Computed values

At the r2SCAN+U level, PtTiCl6 [I4122, No. 98] shows a magnetic moment of 0.00 μB per formula unit.
At the HSEsol level, Mg3Te2Se [Cc, No. 9] shows a total spin moment per formula unit of 0.00 μB.
At the r2SCAN+U level, Pb2InNpCl8 [P2/m] shows a net moment of 4.00 μB per formula unit.
According to r2SCAN+rVV10, (H3O)4K3Na(SO4)4 [Pc, No. 7] has a net moment of 0.00 μB/formula unit.
At the r2SCAN level, Cs2SrH4 [I4/mmm] shows a net magnetic moment per formula unit of 0.00 μB.
According to r2SCAN+rVV10, ZrN [P-3m1] has a net magnetic moment of 0.00 μB/formula unit.
According to PBE, BaSrLaRuO6 [R3, No. 146] (remark: another spin order may be lower) has a net moment of 3.0 μB per formula unit.
According to PBEsol+U, Sr2CrTaO6 [I4/m, No. 87] (remark: not the ground state) has a total spin moment of 3.0 μB/formula unit.